At the r2SCAN+U level, AgCoO2 (silver cobalt oxide) [P63/mmc] (300 K) shows a cubic forces at classical thermal displacements percent of harmonic of 13, a four phonon percent of heat carrying phonons scattering of 8 and a tunnelling percent of conductivity of 2. At the r2SCAN level, La2IrB10 [Pbam] shows a colour CIELAB (L*) of 67, a colour CIELAB (a*) of 0.00, a colour CIELAB (b*) of 4 and a colour CIELAB (C*) of 4. At the PBE0 level, ZrSi5N8 [F-43m] shows a shear modulus (Hill average) of 146.2 GPa, a Young's modulus (Hill average) of 375.4 GPa, a highest zone-centre vibration of the computed cell of 1096 cm⁻¹, an energy of mixing from Si3N4 and Zr3N4 in the Fd-3m structure of 196.2 meV/atom, a Poisson's ratio (Hill average) of 0.284 and a longitudinal speed of sound in a polycrystal of 10.40 km/s. According to r2SCAN+rVV10, ZrSe2Br2 [C2/m] has a nearest neighbours (Se–Se) of 2.33 Å and a nearest neighbours (Zr–Br) of 2.71 Å. At the r2SCAN+rVV10 level, the SmRh (110)/RbH (110) interface (remark: this method failed a lab check: work of separation) shows a work of separation of 0.87 J/m². At the HSE06 level, a (110)-oriented surface of åkermanite-type Sr2CoSi2O7 (top layer SiO, then 2 O, from the bulk band edges) shows a surface ionization energy of 6.01 eV. At the r2SCAN level, Ba2BiIr3O12 [C2/m] shows a nearest neighbours (Ir–O) of 1.89 Å, a nearest neighbours (Bi–O) of 2.19 Å and a nearest neighbours (Ba–O) of 2.72 Å. At the r2SCAN level, SrCaSi4 [P-3m1] shows a shear modulus of 38.6 GPa, a Young's modulus of 96.0 GPa, a Poisson ratio of 0.24, a density of 2.96 g/cm³, a hydrostatic bulk modulus of 58.4 GPa and a universal anisotropy index of 1.5. According to r2SCAN, Hf3Zr3W4N6S8Br4F2 [P3] has a volume of 19.3 Å³ per atom. According to r2SCAN+rVV10, As2Se3 (arsenic(III) selenide) [C2/m] has a bulk modulus of 28 GPa. In the lab, As2Se3 (amorphous) shows a bulk modulus of 14.038 GPa (298 K, isothermal, ultrasonic interferometry). At the r2SCAN+U level, Li2MnGeCl6 [R3] shows an energy above hull of 48 meV/atom and a density of 2.75 g/cm³. At the r2SCAN+rVV10 with HSE06 band edges level, ZrS2 on GaSe shows an electron barrier from the lower sheet into the upper of -1.62 eV. At the r2SCAN level, Sc3NTe3 [P21/c] shows an energy above hull of 80 meV/atom, a cohesive energy of 4.96 eV/atom, a density of 5.19 g/cm³ and a formation energy with spin-orbit coupling of -1.567 eV/atom. According to r2SCAN, MgSe2O5 [Pbcn] has a strongest infrared line of 749 cm-1, a strongest infrared line's intensity of 782 km/mol, a total infrared intensity of 5055 km/mol and a highest polar longitudinal frequency of 911 cm-1. According to PBEsol, RuPd5GeSi2 [Amm2] has a volume of 14.2 Å³ per atom. According to r2SCAN+U, FeTaO4 (iron(III) tantalate) [C2/m] has an energy above hull of 9 meV/atom, a density of 6.51 g/cm³ and a formation energy with spin-orbit coupling of -2.580 eV/atom.